r²SCAN+D3(BJ) predicts that CH4P2Te [#18] (at 0.5 GPa) has a computed smallest direct gap of 0.932 eV.

r²SCAN gives Mg2Ga2Se2S3 [#164] a volume of 21.9 Å³/atom.

r²SCAN predicts that the (11-20) surface of ZnGaPS [R3m] (ending in ZnGaPS over ZnGaPS) has a surface energy of 0.73 J/m2.

r²SCAN+rVV10 predicts that the TlYTe4 (001) surface [#129] has a surface energy of 0.28 J/m2.

HSE06 gives v_O in Sm(IO3)3 (samarium(III) iodate) [#14] (at (0.23, 0.21, 0.83) on a 4e lattice site) (remark: further charges may be stable; 4f levels left out) a transition level above valence band (+2/+1) of 1.79 eV, a transition level below conduction band (+2/+1) of 3.20 eV, a transition level above valence band (+1/0) of 2.05 eV and a transition level below conduction band (+1/0) of 2.94 eV.

r²SCAN+U predicts that MnPaPu2O8 [#35] has a nearest neighbours (Pu–O) of 2.11 Å, a nearest neighbours (Pa–O) of 2.15 Å and a nearest neighbours (Mn–O) of 2.20 Å.

r²SCAN gives ordered In0.25Al0.75N [#8] an energy above hull of 85 meV/atom, a cohesive energy of 5.20 eV/atom and a density of 4.50 g/cm³.

r²SCAN predicts that Rb2NpIr3O12 [#166] has an electrons per atom (filled shells, Ir 5d) of 6.2, a band centre from the Fermi level (filled shells, Ir 5d) of -4.72 eV, an electrons per atom (filled shells, O 2p) of 4.7 and a band centre from the Fermi level (filled shells, O 2p) of -3.75 eV.

r²SCAN gives Tb2ZnS4 [#62] (remark: 4f levels left out) a computed band gap of 2.71 eV.

r²SCAN predicts that Y3Pt4Zn2 [#12] (remark: metallic, and in good metals electrons carry most of the heat) has a bulk over shear modulus of 4.28, a longitudinal sound speed of 3.70 km/s, a transverse sound speed of 1.56 km/s, a mean sound speed of 1.76 km/s, a Debye temperature of 194 K and a minimum lattice thermal conductivity of 0.52 W/(m K).

r²SCAN gives Y7NiS5 [Cmcm] a nearest neighbours (Y–S) of 2.71 Å and a nearest neighbours (Y–Ni) of 2.79 Å.

r²SCAN+U gives the Ra2CePtO6 (100) surface [#225] (on: cation) an adsorption energy of CO on a metal or metalloid ion of -1.97 eV, an adsorption energy of H2O on a metal or metalloid ion of -1.18 eV and an adsorption energy of CO on a metal or metalloid ion less that of H2O of -0.79 eV.

r²SCAN predicts that MgRh6As4 [#187] has a reflectance (450 nm) of 50 %, a reflectance (550 nm) of 47 %, a reflectance (633 nm) of 47 % and a reflectance (650 nm) of 48 %.

r²SCAN-L predicts that Cr4In [#87] (remark: not the ground state; doubtful) has a volume of 13.0 Å³/atom.

HSE06 predicts that the Li_i–Lu_Hf complex in monoclinic hafnium(IV) oxide has a transition level above valence band (+1/0) of 0.26 eV and a transition level below conduction band (+1/0) of 5.43 eV.

rMGGAC gives Ba4PtP [P2/m] (+1% biaxial strain in the (010) plane) a density of states within about 0.2 eV of the Fermi level of 0.605 states/eV per atom.

r²SCAN gives the HfVSi (110) surface [#129] a surface energy of 2.55 J/m2.

r²SCAN gives Ti3PdAl2C [#227] an electrons per atom (filled shells, Ti 3d) of 2.8, a band centre from the Fermi level (filled shells, Ti 3d) of -1.80 eV, an electrons per atom (filled shells, Pd 4d) of 9.3, a band centre from the Fermi level (filled shells, Pd 4d) of -4.20 eV, an electrons per atom (filled shells, Al 3p) of 2.4 and a band centre from the Fermi level (filled shells, Al 3p) of -2.94 eV.

r²SCAN predicts that BaPd3Ag2 [P6/mmm] has an interband ε2 (3 eV) of 10 and an interband ε2 (5 eV) of 4.9.

r²SCAN gives the Pt2GeP2S (001) surface [#29] (remark: may be polar) a surface energy of 1.44 J/m2.

r²SCAN gives CaCu2GaAl [#44] a field gradient Vzz (Ca) of 1.39 ×10²¹ V/m², a field gradient's asymmetry (Ca) of 0.08, a quadrupole coupling size (Ca) of 1.38 MHz, a highest NQR line (Ca) of 0.295 MHz, a field gradient Vzz (Ga) of 3.93 ×10²¹ V/m² and a field gradient's asymmetry (Ga) of 0.35.

r²SCAN predicts that YMgCo2Ni2 [#44] has a volume of 14.3 Å³/atom.

r²SCAN predicts that Ti3Sn7O20 [#65] has an elastic constant (C44) of 103 GPa, an elastic constant (C55) of 108 GPa and an elastic constant (C66) of 43.3 GPa.

r²SCAN+rVV10 predicts that the TiV2 (20-21) surface [#164] has a surface energy of 2.32 J/m2.